First-principles data

Task: estimate the r2SCAN result for N on O's site next to Si on Hf's site in HfO2 (Pca21) (remark: N_O–Si_Hf(+4) has rearranged away from the named sites).
Answer: pairing energy for N<sub>O</sub><sup>•••</sup> + Si<sub>Hf</sub><sup>•</sup> → (N<sub>O</sub>–Si<sub>Hf</sub>)<sup>••••</sup> (isolated defects minus complex) 2.67 eV